Computed values

[r2SCAN+rVV10] La₄SbTe₇ (P-4m2, no. 115): shear modulus G = 31.1 GPa, tensile modulus = 79.4 GPa, Poisson's ratio σ = 0.28, density = 6.88 g/cm³, bulk modulus under hydrostatic loading = 59.3 GPa, AU = 0.30
[DFT (PBEsol)] ZrIrP (zirconium iridium phosphide) (F-43m, no. 216) (remark: doubtful): static relative permittivity = 23.0
[PBEsol+DMFT] BaMg₂MnSe₄ (barium magnesium manganese selenide) (Cmcm, no. 63), neutral Mg vacancy, 32-atom cell: largest long-lived d-shell local moment in the paramagnetic state = 4.637 Bohr magnetons, largest unscreened (instantaneous) d-shell local moment = 4.680 Bohr magnetons
[DFT (r2SCAN)] Ru₅Al₆ intermetallic (Immm, no. 71), 99Ru Mössbauer spectroscopy: average isomer shift relative to Ru metal = -0.39 mm/s